Computed values

When a Sc₅Pd₄Si₆(012) slab (space group Immm) is calculated with r²SCAN+rVV10, the electron work function is 3.96 eV.
When the (111) surface of Ti7TaC8 (space group Fm-3m) (ending in half a plane of Ti over 4 C) is calculated with r²SCAN, the electron work function is 2.68 eV.
We ran r²SCAN on the (101) surface of La3Ni2As2N3 (space group I4/mmm) (ending in As over Ni) and found that its electron work function is 3.11 eV.
We ran r²SCAN on a Tc₃Co(202̄1) slab (space group P6₃/mmc) and found that its electron work function is 4.88 eV.
We ran r²SCAN on a SmCrB₄(211) slab (space group Pbam) (top layer 2 B, then SmCrB₂) and found that its electron work function is 3.84 eV.
We ran r²SCAN on a Hf₂CN(101̄4) slab (space group R3̄m) (top layer Hf₂CN, then Hf₂CN) and found that its electron work function is 2.67 eV.
We ran r²SCAN on a MnP-type platinum monosilicide(011) slab (top layer Si, then Pt) and found that its electron work function is 4.97 eV. In experiments on PtSi (Pnma), the work function is 4.97 eV.
When the (11-22) surface of Sr2La3Ge3 (space group P63/mcm) is calculated with r²SCAN, the electron work function is 2.93 eV.